MACE-MPA-0 (machine-learned potential) gives KNaLa<sub>2</sub>Sn<sub>4</sub>O<sub>12</sub> (I4/mmm, no. 139) (remark: doubtful: the cell and its end members may not have kept one structure) an excess enthalpy over a mechanical mixture of P4/mmm KLaSn<sub>2</sub>O<sub>6</sub> and P4/mmm NaLaSn<sub>2</sub>O<sub>6</sub> of 1.553 meV atom⁻¹.